DFT results

* YPd (space group Cmcm, #63): WC cell volume 172.7 Å³, number of formula units Z 4
* IrNiGeSi (space group Pm, #6): GGA-PBE cell volume 114.0 Å³, number of formula units Z 2
* cubic NaTaO3 (space group Pm-3m): GGA-PBEsol cell volume (5 atoms) 61.60 Å³
* Li2TlBO4 (space group I-42m, #121): r²SCAN cell volume (16 atoms) 156.3 Å³, volume per atom 9.770 Å³
* ZrZnIn (space group P63/mmc): HISS cell volume 116.2 Å³, number of atoms in the cell 6
* TaPtSi (space group Pnma, #62): r²SCAN cell volume (12 atoms) 181.3 Å³
* TiWCu (space group P4/nmm, #129): GGA-PBEsol cell volume (6 atoms) 85.86 Å³
* LuIr2P2 (space group I4/mmm): r²SCAN cell volume (10 atoms) 152.1 Å³
* CuGa5Se8 (space group P-42m, #111): r²SCAN cell volume (Z = 1) 334.6 Å³, volume per atom 23.90 Å³
* Ga3Al2As2Sb3 (space group R3m, #160): GGA-PBE cell volume (hexagonal axes) 820.1 Å³, number of formula units Z 3
* H5As3O10 (space group P-1, #2): r²SCAN+rVV10 cell volume 178.6 Å³, number of atoms in the cell 18
* Pt2Cu (space group C2/c): OFR2 cell volume 168.4 Å³, number of atoms in the cell 12
* RbTl5S3 (space group Cm, #8): r²SCAN+rVV10 cell volume (Z = 2) 546.8 Å³
* AuZn (space group Pmma, #51): r²SCAN cell volume (4 atoms) 62.43 Å³, volume per atom 15.61 Å³
* hexagonal La2O2S: r²SCAN+D4 cell volume (Z = 1) 98.55 Å³
* Cs2Ta3I5Cl4 (space group C2/m, #12): rev-vdW-DF2 cell volume (56 atoms) 1961 Å³, volume per atom 35.02 Å³